Simulation summary

## KMnTeO₆ (space group P312)
DFT-r2SCAN results
electron density-of-states effective mass: 3.1 m_e
effective DOS Nc (T = 300 K): 1.4e+20 per cm³
ΔE to next CB (same spin): 2.48 eV
separation between the spin-up and spin-down conduction band minima: 1.60 eV
valence-band hole effective mass: 2.2 m_e
valence band DOS mass: 2.1 m_e